When Ti₃C (Cmcm, no. 63) is calculated with r2SCAN meta-GGA, the volume of the conventional unit cell (16 atoms) is 214.2 Å³ and the volume per atom is 13.39 Å³.

We ran HSE06 hybrid DFT on Li₃SbSe₃S (Cm, no. 8) and found that its unit cell volume (Z = 2) is 390.4 Å³.

We ran DFT (PBEsol) on Ga5Al5C6N2 (P3m1) and found that its volume of the unit cell is 210.5 Å³ and its number of formula units Z is 1.

We ran r2SCAN meta-GGA on YVCo₃ (I4̄m2, no. 119) and found that its unit cell volume is 153.0 Å³, its number of atoms in the cell is 10 and its volume per atom is 15.30 Å³.

When CrB-type VB (Cmcm) is calculated with vdW-DF3-opt2, the unit-cell volume (Z = 4) is 71.62 Å³.

When Ti11B18C2 (P-6m2) is calculated with r2SCAN meta-GGA, the conventional cell volume (Z = 1) is 270.6 Å³.

We ran r2SCAN meta-GGA on Sr₄Ga₆O₁₂Te (I4̄3m, no. 217) and found that its cell volume (Z = 2) is 889.6 Å³.

We ran r2SCAN meta-GGA on magnesium fluoride (Pa3̄, no. 205) and found that its conventional cell volume (12 atoms) is 120.2 Å³.

When RhTe2 (Pnnm) is calculated with PET-OMat-S (machine-learned potential), the unit cell volume is 146.6 Å³ and the number of formula units Z is 2.

When HfSn₂S₄Se₂ (Cm, no. 8) is calculated with r2SCAN+D3(BJ), the unit cell volume is 433.8 Å³, the number of atoms in the cell is 18 and the volume per atom is 24.10 Å³.

When CrMg3 (I4/mmm) is calculated with HISS, the unit cell volume (Z = 4) is 343.6 Å³ and the volume per atom is 21.47 Å³.

We ran r2SCAN meta-GGA on arsenic pentoxide (P2₁/c, no. 14) and found that its conventional cell volume is 319.2 Å³ and its number of formula units Z is 4.